Computed values

HSE06 predicts that a vacancy on the oxygen sublattice (VO) in polar orthorhombic hafnium oxide (space group Pca2$_{1}$, No. 29) (remark: shallow levels aren't counted) has an upper limit of the stable charge-state range of 2 e and a lowest stable charge state q$_{min}$ of -2 e.
r2SCAN predicts that CaIn$_{4}$Ga$_{2}$ intermetallic (space group P4/nbm, No. 125) has a ρλ product along the least favorable axis of 35.9 ×10⁻¹⁶ Ω m².